formula & symmetry & functional & result \\
\hline
Y2Ir5B4 & Fmmm & r2SCAN & shear modulus 121 GPa; Young's modulus 309 GPa; Poisson ratio 0.28; density 13 g/cm³; hydrostatic bulk modulus 230 GPa; universal anisotropy index 0.23 \\
Sc2Fe2CoRu & C2/m, #12 & r2SCAN & shear modulus 64 GPa; Young's modulus 166 GPa \\